First-principles data

Ca2AgZn2P3 (space group P63/mmc); DFT (r2SCAN); nearest neighbours (Ag–P): 2.40 Å; nearest neighbours (Zn–P): 2.48 Å; nearest neighbours (Ca–P): 2.97 Å
Rb2AgTaSe4 (space group Fddd); r²SCAN+rVV10; nearest neighbours (Ta–Se): 2.41 Å; nearest neighbours (Ag–Se): 2.64 Å; nearest neighbours (Rb–Se): 3.51 Å
Ca5PdPt2 (space group I4/mcm); DFT (r2SCAN); nearest neighbours (Pt–Pt): 2.74 Å; nearest neighbours (Ca–Pt): 2.94 Å; nearest neighbours (Ca–Pd): 3.23 Å
Ba6NiAgAu2 (space group R3); DFT (r2SCAN); nearest neighbours (Ba–Ni): 3.13 Å; nearest neighbours (Ba–Au): 3.28 Å; nearest neighbours (Ba–Ag): 3.39 Å
Ca3Cd2Tl (space group Cmmm); DFT (r2SCAN); nearest neighbours (Ca–Cd): 3.30 Å; nearest neighbours (Ca–Tl): 3.31 Å
La2AgAl3 (space group Fmmm); DFT (r2SCAN); nearest neighbours (Al–Al): 2.62 Å; nearest neighbours (Ag–Al): 2.70 Å; nearest neighbours (La–Ag): 3.33 Å
Pb3O(BO3)F (space group Pbcm); r²SCAN+rVV10; nearest neighbours (B–O): 1.38 Å; nearest neighbours (Pb–O): 2.18 Å; nearest neighbours (Pb–F): 2.54 Å
LaTcNiSi2 (space group I-4m2); DFT (r2SCAN); nearest neighbours (Ni–Si): 2.37 Å; nearest neighbours (Tc–Si): 2.37 Å; nearest neighbours (La–Si): 3.22 Å
ZnMn2GaO6 (space group P1); r²SCAN+U; nearest neighbours (Mn–O): 1.88 Å; nearest neighbours (Ga–O): 1.90 Å; nearest neighbours (Zn–O): 1.96 Å
V6CrGe (space group Amm2); DFT (r2SCAN); nearest neighbours (V–V): 2.51 Å; nearest neighbours (V–Cr): 2.55 Å; nearest neighbours (V–Ge): 2.56 Å
Rb2EuCuCl6 (space group I4/mmm); r²SCAN+rVV10; nearest neighbours (Cu–Cl): 2.37 Å; nearest neighbours (Eu–Cl): 2.71 Å; nearest neighbours (Rb–Cl): 3.59 Å
CaCu3Fe2Sb2O12 (space group Pn-3); r²SCAN+U; nearest neighbours (Cu–O): 1.97 Å; nearest neighbours (Sb–O): 1.99 Å; nearest neighbours (Fe–O): 2.02 Å; nearest neighbours (Ca–O): 2.64 Å
C9H7BrN2O4 (space group P21); r²SCAN+rVV10; nearest neighbours (C–Br): 1.90 Å
CsGdHgSe3 (space group Cmcm); r²SCAN+rVV10; nearest neighbours (Hg–Se): 2.60 Å; nearest neighbours (Gd–Se): 2.93 Å; nearest neighbours (Cs–Se): 3.60 Å
Ba5As9 (space group Fdd2); r²SCAN+rVV10; nearest neighbours (As–As): 2.41 Å; nearest neighbours (Ba–As): 3.21 Å
Pd6Zn2As (space group P42/mnm); DFT (r2SCAN); nearest neighbours (Pd–As): 2.51 Å; nearest neighbours (Pd–Zn): 2.56 Å
Tl2CrZr2Se6 (space group C2/m); r²SCAN+rVV10; nearest neighbours (Cr–Se): 2.59 Å; nearest neighbours (Zr–Se): 2.67 Å; nearest neighbours (Tl–Se): 3.22 Å
SnTa2Te4 (space group P21/c); r²SCAN+rVV10; nearest neighbours (Ta–Te): 2.82 Å; nearest neighbours (Sn–Ta): 2.90 Å
Ca3Cu4Zn2 (space group C2/m); DFT (r2SCAN); nearest neighbours (Cu–Cu): 2.49 Å; nearest neighbours (Cu–Zn): 2.50 Å; nearest neighbours (Ca–Cu): 2.92 Å
SrV4S7 (space group P21/c); DFT (r2SCAN); nearest neighbours (V–S): 2.30 Å; nearest neighbours (Sr–S): 3.08 Å
LaYRu2Si4 (space group Pm); DFT (r2SCAN); nearest neighbours (Ru–Si): 2.35 Å; nearest neighbours (Y–Si): 2.93 Å; nearest neighbours (La–Si): 3.04 Å
Sr2Pd4InSn (space group P-3m1); DFT (r2SCAN); nearest neighbours (Pd–In): 2.71 Å; nearest neighbours (Pd–Sn): 2.71 Å; nearest neighbours (Sr–Pd): 3.11 Å
ScPtCu2 (space group I4/mmm); DFT (r2SCAN); nearest neighbours (Cu–Cu): 2.69 Å; nearest neighbours (Sc–Pt): 2.69 Å
ScVCo2Sb2 (space group Pmn21); DFT (r2SCAN); nearest neighbours (V–Co): 2.26 Å; nearest neighbours (Co–Sb): 2.45 Å; nearest neighbours (Sc–Co): 2.60 Å
AlRuF6 (space group R-3); DFT (r2SCAN); nearest neighbours (Al–F): 1.81 Å; nearest neighbours (Ru–F): 2.00 Å
La2RhPd3Sb4 (space group P-4m2); DFT (r2SCAN); nearest neighbours (Pd–Sb): 2.61 Å; nearest neighbours (Rh–Sb): 2.67 Å; nearest neighbours (La–Rh): 3.43 Å
C16H8N6 (space group P21/c); r²SCAN+rVV10; nearest neighbours (C–H): 1.08 Å; nearest neighbours (C–N): 1.16 Å; nearest neighbours (N–N): 1.31 Å; nearest neighbours (C–C): 1.38 Å
Y3Bi (space group P42/n); r²SCAN+rVV10; nearest neighbours (Y–Bi): 3.18 Å
cubic Laves phase YbPt2; DFT (r2SCAN); nearest neighbours (Pt–Pt): 2.69 Å; nearest neighbours (Yb–Pt): 3.16 Å
BiAlCrO6 (space group P42nm); DFT (r2SCAN); nearest neighbours (Al–O): 1.89 Å; nearest neighbours (Cr–O): 1.90 Å; nearest neighbours (Bi–O): 2.07 Å
Rb3NpPu2Te6 (space group C2/m); r²SCAN+rVV10; nearest neighbours (Pu–Te): 3.16 Å; nearest neighbours (Np–Te): 3.17 Å; nearest neighbours (Rb–Te): 3.63 Å
CsVN2 (space group Fd-3m); DFT (r2SCAN); nearest neighbours (V–N): 1.80 Å; nearest neighbours (Cs–N): 3.45 Å